Simulation summary

* YN in P4/nmm: DFT-PBEsol unit-cell volume 59.92 Å³, number of atoms in the cell 4
* LiScBr4 in Cmmm: SevenNet-0+D3(BJ) (machine-learned potential) unit-cell volume (Z = 2) 320.4 Å³
* Rb6Ba4Ni5Ir5O30 in R-3m: DFT (r2SCAN) unit-cell volume (hexagonal axes, 150 atoms) 2079 Å³
* TmOs3B2 in P6/mmm: DFT-PBE unit-cell volume (Z = 1) 80.10 Å³
* Ru2CuAl6 in C2/m: vdW-DF-cx unit-cell volume (Z = 2) 252.2 Å³
* Hf4Co2NiIr in Pmm2: PET-OMat-S (machine-learned potential) unit-cell volume 265.1 Å³, number of formula units Z 2
* EuScReH6 in F-43m: DFT (r2SCAN) unit-cell volume (Z = 4) 357.8 Å³
* MgPb3Se2Te2 in P3m1: DFT-PBEsol unit-cell volume (16 atoms) 600.8 Å³
* B20 FeGe in P213: revPBE+D3 unit-cell volume 96.80 Å³, number of formula units Z 4
* CuInC4N4 in P-43m: DFT (r2SCAN) unit-cell volume 220.5 Å³, number of atoms in the cell 10, volume per atom 22.05 Å³
* HfTiCoIn in P4mm: DFT (LDA) unit-cell volume 64.97 Å³, number of formula units Z 1
* Ta3TiMn8In4 in Pm-3m: DFT-PBEsol unit-cell volume 229.4 Å³, number of formula units Z 1, volume per atom 14.34 Å³
* ZrTaTi2Si4 in Pm: AM05 unit-cell volume (8 atoms) 122.3 Å³
* NaCuTe in Pnma: DFT (r2SCAN) unit-cell volume (Z = 4) 262.1 Å³, volume per atom 21.84 Å³
* Li3SrAlS4 in I222: DFT-PBE unit-cell volume (Z = 2) 365.2 Å³, volume per atom 20.29 Å³
* Cs4CaMg2Br4Cl6 in Cmce: DFT (r2SCAN) unit-cell volume (68 atoms) 2315 Å³, volume per atom 34.05 Å³
* SrCaRh4Sn4 in Cmmm: hybrid DFT (HSE06) unit-cell volume 440.4 Å³, number of formula units Z 2, volume per atom 22.02 Å³
* RhPtCu4 in P4/mmm: hybrid DFT (HSE06) unit-cell volume 76.82 Å³, number of formula units Z 1, volume per atom 12.80 Å³
* NiFe8Pt3 in P2/m: DFT-PBEsol unit-cell volume (12 atoms) 147.7 Å³
* Sr3Ti2SnO9 in P-3m1: MACE-MPA-0 (machine-learned potential) unit-cell volume 191.1 Å³, number of atoms in the cell 15, volume per atom 12.74 Å³
* CuPt-ordered GaAlAs2 in R3m: DFT-PBE unit-cell volume (hexagonal axes) 285.4 Å³, number of atoms in the cell 12, volume per atom 23.79 Å³
* Ca2NH in Fd-3m: MS2 unit-cell volume 1014 Å³, number of atoms in the cell 64
* ScNiAs in F-43m: hybrid DFT (HSE06) unit-cell volume (12 atoms) 194.0 Å³
* AuGeN in P63cm: DFT (r2SCAN) unit-cell volume 301.9 Å³, number of formula units Z 6
* Fe2O3 in C2/m: DFT (r2SCAN) unit-cell volume 408.6 Å³, number of atoms in the cell 30
* CoNi in P4/nmm: PET-OMat-S (machine-learned potential) unit-cell volume 86.43 Å³, number of formula units Z 4
* γ-MgAgSb: r2SCAN+rVV10 unit-cell volume (12 atoms) 291.1 Å³, volume per atom 24.26 Å³
* Ni2AuBi in F-43m: DFT (r2SCAN) unit-cell volume (16 atoms) 263.8 Å³, volume per atom 16.49 Å³
* Sc2InYN4 in Cmmm: DFT-PBE unit-cell volume (Z = 2) 204.2 Å³
* Zr4C3N in R-3m: MACE-MPA-0 (machine-learned potential) unit-cell volume (hexagonal axes) 310.6 Å³, number of atoms in the cell 24
* Ba4Co2Cr2O9 in Fmm2: PBE+U unit-cell volume (68 atoms) 1044 Å³
* Ga5BAs6 in P31m: MACE-MPA-0 (machine-learned potential) unit-cell volume (Z = 1) 264.3 Å³